Q: What does r²SCAN + spin-orbit coupling give for free carriers (electrons) in Y3AgO6 (P-1) (remark: The undoped crystal's own electrons and holes change the coefficient by 10 μV/K or more up to 10¹⁸ per cm³ at 900 K, and the second set's often at heavier doping and lower temperature too. Those values hang on the gap, and on giving electrons and holes the same relaxation time. r2SCAN usually makes a gap too narrow. HSE06 gives these bands a gap of 2.47 eV)?
A: The highest power factor over relaxation time (300 K) is 6.6 ×10¹⁰ W/(m K² s), the highest power factor over relaxation time (600 K) is 14 ×10¹⁰ W/(m K² s) and the highest power factor over relaxation time (900 K) is 18 ×10¹⁰ W/(m K² s).

Task: estimate the HSE06 + spin-orbit coupling result for hole-type charge carriers in Ba2WS5 (I4mm).
Answer: highest power factor over relaxation time (with a coefficient of at least 100 microvolt per K, 600 K) 16 ×10¹⁰ W/(m K² s)

Q: What does r²SCAN + spin-orbit coupling give for hole-type charge carriers in Bi2Sn2Te5 (P-3m1) (remark: The undoped crystal's own electrons and holes change the coefficient by 10 μV/K or more up to 10¹⁹ per cm³ at 300 K, up to 10²⁰ at 600 K and up to 10²⁰ at 900 K, and the second set's often at heavier doping and lower temperature too. Those values hang on the overlap, and on giving electrons and holes the same relaxation time. r2SCAN can close a real gap. HSE06 gives these bands no gap)?
A: The highest power factor over relaxation time (300 K) is 28 ×10¹⁰ W/(m K² s) and the highest power factor over relaxation time (600 K) is 49 ×10¹⁰ W/(m K² s).

Task: estimate the HSE06 + spin-orbit coupling result for free carriers (electrons) in KSbP2S6 (P2_1).
Answer: highest power factor over relaxation time (300 K) 5.7 ×10¹⁰ W/(m K² s), highest power factor over relaxation time (600 K) 9.0 ×10¹⁰ W/(m K² s) and highest power factor over relaxation time (900 K) 9.8 ×10¹⁰ W/(m K² s)

Task: estimate the r²SCAN + spin-orbit coupling result for free carriers (electrons) in SrYAuTe3 (P2_1/m) (remark: The undoped crystal's own electrons and holes change the coefficient by 10 μV/K or more up to 10¹⁸ per cm³ at 600 K and up to 10¹⁹ at 900 K, and the second set's often at heavier doping and lower temperature too. Those values hang on the gap, and on giving electrons and holes the same relaxation time. r2SCAN usually makes a gap too narrow. HSE06 gives these bands a gap of 0.79 eV).
Answer: highest power factor over relaxation time (300 K) 3.5 ×10¹⁰ W/(m K² s), highest power factor over relaxation time (600 K) 10 ×10¹⁰ W/(m K² s) and highest power factor over relaxation time (900 K) 18 ×10¹⁰ W/(m K² s)

Task: estimate the HSE06 + spin-orbit coupling result for holes in AgAlTeSe (Cc).
Answer: highest power factor over relaxation time (300 K) 13 ×10¹⁰ W/(m K² s), highest power factor over relaxation time (600 K) 27 ×10¹⁰ W/(m K² s) and highest power factor over relaxation time (900 K) 35 ×10¹⁰ W/(m K² s)

Task: estimate the r²SCAN + spin-orbit coupling result for hole-type charge carriers in Bi14Mo5O36 (C2) (remark: The holes are so heavy that they may hop rather than move in bands, which the calculation assumes).
Answer: highest power factor over relaxation time (300 K) 2.9 ×10¹⁰ W/(m K² s) and highest power factor over relaxation time (600 K) 3.6 ×10¹⁰ W/(m K² s)

Task: estimate the HSE06 + spin-orbit coupling result for hole-type charge carriers in SrSc2S4 (Pnma).
Answer: highest power factor over relaxation time (300 K) 4.9 ×10¹⁰ W/(m K² s), highest power factor over relaxation time (600 K) 15 ×10¹⁰ W/(m K² s) and highest power factor over relaxation time (900 K) 27 ×10¹⁰ W/(m K² s)